Computed values

formula & symmetry & functional & result \\
\hline
Ag2ZnIn2S5 & Cm & DFT-r2SCAN & electron mass parallel to the b-axis 0.15 m₀; effective electron mass at 23° to the a* axis 0.16 m₀; electron effective mass in a direction tilted 23 degrees from the c axis 0.18 m₀ \\
K3Mn2Br5Cl2 & I4/mmm & r2SCAN+U+rVV10 & effective mass of electrons in the (001) plane 0.35 m₀; electron effective mass me* along the c direction 1.8 m₀ \\
NaTl(SeO4)2 & C2/m & DFT-r2SCAN & electron mass parallel to the b-axis 0.41 m₀; effective electron mass at 3° to the a* axis 0.64 m₀; electron effective mass in a direction tilted 3 degrees from the c axis 0.98 m₀ \\
PrNdO2Br2 & P4mm & r2SCAN+rVV10 & effective mass of electrons in the (001) plane 0.42 m₀; electron effective mass me* along the c direction 0.82 m₀ \\
Ca2CrTa2O8 & P-1 & r2SCAN+U & effective mass of electrons at an angle of 2° to the crystallographic a axis 6.5 m₀; electron effective mass at 19° from [01−1] 16 m₀; electron effective mass at 5° from [011] 35 m₀ \\
Zn2FeCr3O8 & R-3m & r2SCAN+U & effective mass of electrons in the (001) plane 20 m₀ \\
LiGdW2O8 (lithium gadolinium double tungstate) & P2/c & DFT-r2SCAN & electron mass parallel to the b-axis 4.3 m₀; effective electron mass at 6° to the a* axis 5.2 m₀; electron effective mass in a direction tilted 6 degrees from the c axis 17 m₀ \\
Na3Mn3GeO8 & C2/m & r2SCAN+U & electron mass parallel to the b-axis 0.91 m₀; electron effective mass in a direction tilted 8 degrees from the c axis 2.7 m₀; effective electron mass at 8° to the a* axis 12 m₀ \\
La2(SeO4)3 (lanthanum(III) selenate) & R-3c & DFT-r2SCAN & effective mass of electrons in the (001) plane 2.1 m₀; electron effective mass me* along the c direction 1.9 m₀ \\
NbF4 (niobium(IV) fluoride) & I4/mmm & r2SCAN+rVV10 & effective mass of electrons in the (001) plane 2.3 m₀; electron effective mass me* along the c direction 3.2 m₀ \\
C14H12F2N4S2 & P-1 & r2SCAN+rVV10 & electron effective mass at 21° from [1−1−1] 2.7 m₀; effective electron mass at 26° to the a* axis 3.8 m₀; electron effective mass at 8° from [01−1] 35 m₀ \\
Li2UMoO6 & P1 & r2SCAN+U & electron effective mass at 16° from [1−1−1] 34 m₀ \\
MgHgTe2 & P3m1 & r2SCAN+rVV10 & effective mass of electrons in the (001) plane 0.29 m₀; electron effective mass me* along the c direction 0.40 m₀ \\